Calculated properties

Q: What does GGA-PBEsol give for Ca2Ag7AuP4 (Pm, #6)?
A: The conventional cell volume is 252.6 Å³, the number of atoms in the cell is 14 and the volume per atom is 18.04 Å³.

Q: What does GGA-PBE give for In (Fm-3m, #225)?
A: The conventional cell volume is 111.8 Å³ and the number of atoms in the cell is 4.

Q: What does r2SCAN meta-GGA give for YNiCuZn (R3m)?
A: The conventional cell volume (hexagonal axes, 12 atoms) is 202.4 Å³ and the volume per atom is 16.86 Å³.

Task: estimate the PET-OMAD-S (machine-learned potential) result for Be4Zn2S3Se3 (P3m1, #156).
Answer: conventional cell volume 207.1 Å³ and number of formula units Z 1

Task: estimate the PET-OMat-S (machine-learned potential) result for rocksalt ScN.
Answer: conventional cell volume 92.23 Å³, number of atoms in the cell 8 and volume per atom 11.53 Å³

Task: estimate the HSE06 hybrid DFT result for Cs2Rb6Te3Se (Fmm2).
Answer: conventional cell volume 2493 Å³ and number of formula units Z 4

Q: What does r²SCAN+rVV10 give for NiCuIn4 (P4/mmm)?
A: The conventional cell volume (Z = 1) is 118.6 Å³.

Q: What does SCAN give for tetragonal BaFe2As2 (I4/mmm, #139) (remark: doubtful)?
A: The conventional cell volume (Z = 2) is 192.1 Å³.